DFT results

## Bi5O12Sb2 [#12]
r2SCAN results
volume of the conventional unit cell: 593.9 Å³
number of atoms in the cell: 38

## CuSnTh [#187]
r2SCAN results
volume of the conventional unit cell: 142.9 Å³
number of formula units Z: 2

## scheelite strontium tungsten oxide
r2SCAN+D4 results
volume of the conventional unit cell (24 atoms): 349.9 Å³
volume per atom: 14.58 Å³

## BNi2Pt [#63]
PBEsol results
volume of the conventional unit cell (Z = 4): 165.3 Å³

## Co7Fe [#187]
MEAM (force field) results
volume of the conventional unit cell: 89.45 Å³
number of atoms in the cell: 8

## BaN3Ru [#63]
MACE-MPA-0 (machine-learned potential) results
volume of the conventional unit cell (20 atoms): 334.8 Å³

## GeSiN2O [Cm]
MACE-MPA-0 (machine-learned potential) results
volume of the conventional unit cell: 262.6 Å³
number of formula units Z: 4
volume per atom: 13.13 Å³

## Cu3PSe4 [I-42m]
r2SCAN results
volume of the conventional unit cell (16 atoms): 327.3 Å³
volume per atom: 20.45 Å³